DFT results

1. Na2InPb (F-43m, #216): LDA unit-cell volume 403.9 Å³, number of atoms in the cell 16